DFT results

| formula | symmetry | case | method | remark | result |
|---|---|---|---|---|---|
| InSbSe | Pm | Se vacancy, site 1b at 0.08 0.5 0.81 | r2SCAN+rVV10 with HSE06 band edges | - | transition level above valence band (0/-1) 1.14 eV; transition level below conduction band (0/-1) 0.22 eV |
| SrSc₂(SeO₃)₄ | P1̄ | hydrogen in an interstitial position (Hᵢ) | r2SCAN with HSE06 band edges | - | transition level above valence band (+1/-1) 3.24 eV; transition level below conduction band (+1/-1) 2.39 eV |
| wurtzite GaN | - | manganese-for-gallium substitution paired with a fluorine-for-nitrogen substitution (Mn_Ga–F_N) | r2SCAN meta-GGA | - | transition level above valence band (+2/+1) 0.54 eV; transition level above valence band (+1/-1) 2.45 eV |
| rhombohedral BaTiO₃ | R3m | copper in an interstitial position (Cuᵢ) | DD-RSH-CAM | further charges may be stable | transition level above valence band (+3/+2) 0.87 eV; transition level below conduction band (+3/+2) 4.35 eV; transition level above valence band (+2/+1) 3.90 eV; transition level below conduction band (+2/+1) 1.32 eV |
| rutile SnO₂ | - | zinc-for-tin substitution (Zn_Sn) | r2SCAN with HSE06 band edges | - | transition level above valence band (-1/-2) 1.64 eV; transition level below conduction band (-1/-2) 1.20 eV |
| KInBr₄ | Pnna | tin-for-indium substitution (Sn_In) | HSE06 hybrid DFT | - | transition level above valence band (+1/0) 2.40 eV; transition level below conduction band (+1/0) 1.70 eV; transition level above valence band (0/-1) 2.62 eV; transition level below conduction band (0/-1) 1.48 eV |
| YScSe₃ | C2/m | hydrogen in an interstitial position (Hᵢ) | DD-RSH-CAM | - | transition level above valence band (+1/-1) 1.51 eV; transition level below conduction band (+1/-1) 0.19 eV |
| α-quartz SiO2 | P3221 | S on O's site next to a vacancy of O | r2SCAN meta-GGA | - | transition level above valence band (0/-1) 6.60 eV |
| bromellite (BeO) | - | fluorine-for-oxygen substitution paired with a boron-for-beryllium substitution (F_O–B_Be) | HSE06 hybrid DFT | B_Be–F_O can rearrange into a lower defect | transition level above valence band (+2/+1) 5.92 eV; transition level below conduction band (+2/+1) 3.66 eV; transition level above valence band (+1/0) 6.15 eV; transition level below conduction band (+1/0) 3.42 eV; transition level above valence band (0/-1) 7.67 eV; transition level below conduction band (0/-1) 1.91 eV |
| antifluorite Na₂Se | - | sodium interstitial (Naᵢ) | DD-RSH-CAM | - | transition level above valence band (+1/0) 4.21 eV; transition level below conduction band (+1/0) 0.09 eV |
| ZrSiO4 | I41/amd | N on O's site | HSE06 hybrid DFT | - | transition level above valence band (0/-1) 2.48 eV; transition level below conduction band (0/-1) 3.96 eV |
| rocksalt LaP | - | phosphorus interstitial (Pᵢ) | r2SCAN+rVV10 with HSE06 band edges | further charges may be stable | transition level above valence band (+3/+2) 0.12 eV; transition level below conduction band (+3/+2) 0.01 eV; transition level above valence band (+2/+1) 0.12 eV; transition level below conduction band (+2/+1) 0.01 eV; transition level above valence band (+1/0) 0.12 eV; transition level below conduction band (+1/0) 0.00 eV |